Calculated properties

ordered Mg0.25Zn0.75Se in I-42m was studied in r2SCAN+rVV10, where its maximum acousto-optic figure of merit M2 for longitudinal waves equals 3.26 10⁻¹⁵ s³/kg, its maximum Brillouin figure of merit n⁷p²/(ρv) equals 15.7 10⁻⁹ m² s/kg, its mean refractive index change per unit pressure equals -1.76 10⁻³ per GPa and its maximum stress-optic coefficient equals 20.54 per TPa.